DFT results

Ba2Ce3O8 (C2/m)
functional: r2SCAN
per-atom electron population of the occupied Ba(5p) states: 5.9
band center ε_5p − E_VBM of occupied Ba states: -10.12 eV
per-atom electron population of the occupied Ce(5d) states: 1.4
band center ε_5d − E_VBM of occupied Ce states: -1.80 eV
per-atom electron population of the occupied Ce(4f) states: 0.9
band center ε_4f − E_VBM of occupied Ce states: -0.61 eV

ordered Mg0.375Cd0.125Zn0.5Se (P3m1)
functional: PBEsol+D3
m_e*: 0.12 m_e

InTlF6 (R-3)
functional: r2SCAN
m_e*: 0.53 m_e

BaCaMgP2 (Cmc21)
functional: HSE06
calculated lowest direct bandgap: 1.64 eV
calculated E_g^SOC: 1.44 eV
density ρ: 3.31 g cm⁻³
energy above the convex hull of competing phases: -27 meV atom⁻¹

Y2Pd4CuAs3 (P-4m2)
functional: r2SCAN
Im ε_inter at ħω = 3 eV: 11
Im ε_inter at ħω = 5 eV: 6.8

Ca2LaN2 (R-3m)
functional: r²SCAN+D3(BJ)
lowest q = 0 optical phonon frequency ν_opt (minus sign if imaginary): 54.79 cm^-1

Tl3Sc2VS6 (C2/m)
functional: r2SCAN
local magnetic moment on V: 1.77 μB

AgZn3Al (Cm)
functional: r2SCAN
average QTAIM charge of Ag: -0.41 e
average QTAIM charge of Zn: -0.12 e
average QTAIM charge of Al: 0.77 e

Ca8PtZn2 (C2/m)
functional: r2SCAN
main component V_zz of the EFG tensor at Zn: -2.39 ×10²¹ V/m²
Zn quadrupolar asymmetry parameter η_Q: 0.81
unsigned quadrupole coupling constant (QCC) of Zn: 7.05 MHz
Zn NQR frequency ν_NQR (highest line): 1.92 MHz

V2CrB6 (P6/mmm)
functional: r2SCAN
stiffness matrix element C11: 683 GPa
stiffness matrix element C12: 114 GPa
stiffness matrix element C13: 106 GPa
stiffness matrix element C33: 470 GPa
stiffness matrix element C44: 208 GPa

TiTaS2Te2 (P3m1), keeping the ZrTaS2Te2 lattice
functional: rev-vdW-DF2
calculated band gap E_g: 0.00 eV

NiCuAuIn (F-43m)
functional: r2SCAN
DOS(E_F) (with SOC): 0.39 per eV per atom

Ge2Sb2Se7 (Cmcm)
functional: r²SCAN+rVV10
total magnetic moment per atom: 0.00 μB per atom

NaCl-type potassium hydride, K_i center, chemical potential limit: equilibrium with host decomposition phases
functional: r²SCAN with HSE06 band edges
formation energy (charge +1, Fermi level at VBM): -1.10 eV
formation energy (charge 0, Fermi level at VBM): 3.26 eV

Pd7CuAu4 (P-1)
functional: r2SCAN
total spin moment M_spin with spin–orbit coupling (SOC): 0.00 μB per formula unit

Sc5Mg5Ag2 (C2/m)
functional: r2SCAN
average QTAIM charge of Sc: 1.04 e
average QTAIM charge of Mg: 0.28 e
average QTAIM charge of Ag: -3.29 e

Y2ScRu (Pnma)
functional: r2SCAN
colour parameter L*: 77
CIELAB red-green coordinate a*: 0.00
yellowness (b*): -2
chroma in the CIE L*a*b* colour space: 2

ScOF (scandium oxide fluoride) (Pmmn)
functional: G0W0+BSE
binding energy E_b of the lowest-energy direct exciton: 1.296 eV
first bright exciton energy E_X: 6.827 eV
index of refraction n at a wavelength of 589 nm accounting for electron-hole attraction: 1.783

SrCaAu2 (Fm-3m)
functional: LDA
lowest q = 0 optical phonon frequency ν_opt (minus sign if imaginary): 50.28 cm^-1

KPu(AsO4)2 (C2/m)
functional: r2SCAN
density-of-states mass of conduction electrons: 16 m_e
300 K effective density of conduction-band states N_C: 1.6e+21 cm^-3
E(next same-spin CB) − E(lowest CB): 0.10 eV
energy distance to the bottom of the conduction band of opposite spin: 0.93 eV
hole effective mass: 3.4 m_e
density of states effective mass of holes: 2.4 m_e

Cs2CaCuBr5 (Cmc21)
functional: r²SCAN + SOC
hole-band spin splitting: 0.00 meV
valence-band spin-splitting strength α_v: 0.09 eV Å
conduction band spin-splitting energy: 0.00 meV

Ca2WMoO6 (P21/c)
functional: HSE06
highest Mo on-site moment magnitude within atom-centered spheres: 1.64 μB
highest W on-site moment magnitude within atom-centered spheres: 0.41 μB

GaAl2N3 (Cm), Al_i center
functional: r²SCAN with HSE06 band edges
remark: further charges may be stable
donor level (1+/0) above E_v: 4.32 eV
donor level (1+/0) below E_c: 0.37 eV
acceptor level (0/1−) above E_v: 4.41 eV
acceptor level (0/1−) below E_c: 0.27 eV

Mn2Au3Zn (Cmmm)
functional: r2SCAN
ħω_p: 5.97 eV
Fermi velocity v_F (rms): 8.32 ×10⁵ m/s
resistivity–mean free path product (ρλ): 12.0 ×10⁻¹⁶ Ω m²
smallest intraband plasma frequency: 5.58 eV
ω_p,max: 6.17 eV
product of resistivity and electron mean free path along the most favourable axis: 11.2 ×10⁻¹⁶ Ω m²